{"formula": "tetragonal MgPd9In2", "sg": "P4/mmm", "xc": "r2SCAN", "absolute value of the nuclear quadrupole coupling constant of indium [MHz]": 4.79, "highest-frequency In NQR line [MHz]": 0.799}
{"formula": "monoclinic Ba4Ag3AuSb4", "sg": "C2", "xc": "PBEsol", "density of states N(E) averaged over approximately EF ± 0.4 eV [states/eV per atom]": 0.251, "enthalpy of mixing ΔH_mix from the I41md end members BaAgSb and BaAuSb [meV/atom]": 0.801}
{"formula": "TaAsO4", "sg": "C2/m", "xc": "r²SCAN+rVV10", "monolayer IP [eV]": 6.76, "χ (monolayer) [eV]": 2.72, "monolayer thickness between outermost atomic centers [angstrom]": 4.13, "layer strain upon isolation from the bulk [%]": 0.0, "stacking period per layer in the parent crystal [angstrom]": 6.56, "distance of closest approach between atoms of different layers [angstrom]": 3.14}
{"formula": "tetragonal Ba5SrLa2In8", "sg": "I4/mmm", "xc": "HSE06", "volume [Å³/atom]": 36.1}
{"formula": "Ca2Pd5P2", "sg": "P4/mmm", "xc": "r2SCAN", "remark": "metallic, and in good metals electrons carry most of the heat", "B/G": 2.39, "longitudinal sound velocity vL [km/s]": 4.98, "transverse acoustic velocity [km/s]": 2.58, "Debye sound velocity vD [km/s]": 2.89, "Debye temperature [K]": 337, "minimum lattice thermal conductivity κ_min [W m-1 K-1]": 0.87}
{"formula": "BiAlTeO6", "sg": "P312", "xc": "r2SCAN", "low-frequency dielectric constant": 22.5}
{"formula": "wurtzite ZnO", "sg": "P63mc", "case": "Mg on Zn's site next to Na on Zn's site", "xc": "HSE06", "remark": "shallow levels aren't counted", "lowest charge at which the defect is stable [e]": -1}
{"formula": "Bi(0001) deposited on MgF2(110) (rutile structure)", "xc": "r²SCAN+rVV10", "remark": "this method failed a lab check: a work of adhesion's change between two substrates", "work of separation [J/m^2]": 0.26, "metal–substrate work of adhesion Wa (not exceeding 2σ_metal) [J/m^2]": 0.26, "Young's contact angle [°]": 99}
{"formula": "monoclinic Zr3Se4", "sg": "C2/m", "xc": "HSE06", "maximum absolute local magnetic moment on Zr (atomic-sphere integration) [μB]": 0.16}
{"formula": "monoclinic NpTiCl6", "sg": "C2/m", "xc": "r²SCAN+U+rVV10", "hole mass mh along the layers [m₀]": 3.1, "hole DOS effective mass [m₀]": 4.5, "effective density of states at the valence band edge at 300 K [per cm³]": 2.4e+20, "separation of the two highest valence bands in the VBM spin channel [eV]": 0.04, "E_VBM − E_VBM(opposite spin) [eV]": 2.29}
{"formula": "melt-quenched amorphous As0.09Sb0.19Se0.72", "xc": "r²SCAN+rVV10", "remark": "a learned potential made the glass", "constant-volume specific heat (harmonic approximation, 100 K) [kJ/(kg K)]": 0.214, "constant-volume specific heat (harmonic approximation, 150 K) [kJ/(kg K)]": 0.248, "constant-volume specific heat (harmonic approximation, 200 K) [kJ/(kg K)]": 0.263, "constant-volume specific heat (harmonic approximation, 250 K) [kJ/(kg K)]": 0.271, "constant-volume specific heat (harmonic approximation, 300 K) [kJ/(kg K)]": 0.276, "constant-volume specific heat (harmonic approximation, 400 K) [kJ/(kg K)]": 0.281}
{"formula": "tetragonal Ba4Bi2O", "sg": "I4mm", "case": "F(O) center", "xc": "r²SCAN+rVV10 with HSE06 band edges", "trap depth Ec − Et (+/0) [eV]": 0.01}